DFT results

## Heusler InPd$_2$Lu
r2SCAN results
states at the Fermi level: 0.43 per eV per atom

## SnRh$_4$Ca$_2$Sb$_3$ (P$\bar{4}$m2)
r2SCAN results
states at the Fermi level: 0.49 per eV per atom

## TaZr$_3$Hf$_2$N$_6$ (C2/m)
r2SCAN results
states at the Fermi level: 0.36 per eV per atom

## BiPd$_3$Te (P2/m)
r2SCAN results
states at the Fermi level: 0.58 per eV per atom